Simulation summary

Crystal, Space group, System, Functional, "Cost of the cheapest exchange of two atoms by a learned potential, in cells that it relaxed and DFT didn't [eV]", "Height of the lowest other order in the smallest cells, or in any if it lies clearly below the crystal, by a learned potential, in cells that it relaxed and DFT didn't [meV per atom]"
TaSeS, P63/mmc, pair: S Se, a learned potential, -0.06, -3